Computed values

1. tetragonal FeCoZnGe in I$\bar{4}$m2, #119: DFT-r2SCAN volume 12.0 Å³ per atom